HSE06 hybrid DFT run on PdTe [Imm2] finished: calculated band gap = 0.00 eV [experiment: PdTe (NiAs type, P63/mmc): band gap = 0 eV (a metal, no gap)]
HSE06 hybrid DFT run on monoclinic ordered Cd0.125Zn0.875P2 [C2] finished: calculated band gap = 2.04 eV
MS-PBEl run on orthorhombic AuBPAs [Pmm2] finished: calculated band gap = 0.00 eV
HSE06 hybrid DFT run on rhombohedral AuSiP [R3m] finished: calculated band gap = 1.42 eV
r2SCAN+D3(BJ) run on 1T-Nb2CS2 [P-3m1], 0.5 GPa finished: calculated band gap = 0.00 eV [experiment: Nb2CS2 (MXene) at ambient pressure: band gap = 0 eV (a metal, no gap)]
HSE06 hybrid DFT run on orthorhombic Mg2Pd2Ga [Immm] finished: calculated band gap = 0.00 eV
GW (G0W0@r2SCAN) run on trigonal BeCd2Te3 [P3m1], (0001)-plane biaxial strain: +2.4% finished: calculated band gap = 2.11 eV
HSE06 hybrid DFT run on hexagonal SnC (tin carbide) [P-6m2] finished: calculated band gap = 0.00 eV
HSE06 hybrid DFT run on cubic Rb2UPuSe6 [Fm-3m] finished: calculated band gap = 0.00 eV
HSE06+D3 run on rock-salt lead selenide (remark: without spin-orbit coupling) finished: calculated band gap = 0.57 eV [experiment: band gap = 0.26 eV (rocksalt, direct)]
HSE06 hybrid DFT run on monoclinic Ba2Ti3Ta4O18 [P21/c] finished: calculated band gap = 4.56 eV
HSE06 hybrid DFT run on monoclinic CsKMnCl4 [P21/m] finished: calculated band gap = 5.34 eV
HSE06 hybrid DFT run on C15H18Cl2O [C2] finished: calculated band gap = 5.19 eV
HSE06 hybrid DFT run on Zn3SO2 [Pm] finished: calculated band gap = 1.54 eV
HSEsol run on orthorhombic PdPtCuAl [Fmmm] finished: calculated band gap = 0.00 eV
HSE06 hybrid DFT run on LiGa2V3O8 [R-3m] finished: calculated band gap = 2.90 eV
HSE06 hybrid DFT run on trigonal Zr3Ru2NbN6 [P3m1] finished: calculated band gap = 0.00 eV
r2SCAN meta-GGA run on orthorhombic ordered Sr0.5Ca0.5N6 [F222] finished: calculated band gap = 4.01 eV
r2SCAN+rVV10 run on ScIn2Se2S2 [C2/m], no spin finished: calculated band gap = 0.74 eV
HSE06+D3(BJ) run on Nb2Se [P4/nmm] finished: calculated band gap = 0.00 eV
HSE06@PBE run on tetragonal ordered Hg0.25Cd0.75S [P-4m2] finished: calculated band gap = 1.57 eV
HSE06 hybrid DFT run on NbW [Cmmm] finished: calculated band gap = 0.00 eV
DFT-LDA run on monoclinic Cs2SiS3 [C2/m], -0.75% axial strain in the [010] direction finished: calculated band gap = 2.76 eV
HSE06 hybrid DFT run on Sr6CaZr(BO3)6 [R-3] finished: calculated band gap = 6.14 eV